MgCu₂O₄ (R3m, #160) / r²SCAN / Drude plasma energy ħΩ_p: 0.88 eV / root mean square (RMS) electron velocity on the Fermi surface: 1.17 ×10⁵ m/s / ρ0λ product: 80.7 ×10⁻¹⁶ Ω m² / smallest principal plasma frequency: 0.67 eV / maximum plasma frequency: 0.97 eV / figure of merit ρλ along the optimal transport axis: 67.1 ×10⁻¹⁶ Ω m²
AlW₃Ta₄ (Pmmm, #47) / r²SCAN / L* (CIELAB colour): 81 / a* (CIELAB colour): 1 / colour coordinate b*: 5 / CIELAB chroma C*: 6
Ta₂La₂O₅Se₂ (I4/mmm, #139) / r²SCAN / Im ε_inter at ħω = 3 eV: 0.72 / Im ε_inter at ħω = 5 eV: 4.9
Hf2TiIr2In3 (Amm2) / r²SCAN / shortest Ti–Ir distance: 2.69 Å / shortest Hf–Ir distance: 2.75 Å / shortest Ir–In distance: 2.89 Å
α-quartz GeO2 (P3121), Hf on Ge's site next to a vacancy of Ge / HSE (remark: the host may rearrange around Hf_Ge–v_Ge(+2); a lower state of Hf_Ge–v_Ge(+2) may be missing; shallow levels aren't counted) / q_max (most positive stable charge): 2 e
Sc₂K₂P₂O (I4/mmm, #139) / r²SCAN / ΔEf: -1.71 eV per atom
SbGaPAs (R3m) / PET-MAD-S 1.6 (machine-learned potential) / ΔEf: -0.03 eV per atom
Bi₂Sn₄In₅ (C2/m, #12) / r²SCAN / ΔEf: 0.09 eV per atom